Computed values

Na₃WO₄Cl (P4/nmm, No. 129) by PET-MAD corrected by r²SCAN, by classical dynamics (remark: an upper limit) -> log10 Na self-diffusivity (or upper limit) in MD simulations with a DFT-corrected force field at T = 600 K and 2% Na-site vacancy concentration -7.41 cm²/s, log₁₀ of the 600 K Na ionic conductivity σ (Na vacancy fraction 2%, may be an upper limit) -2.58 log₁₀ of S/cm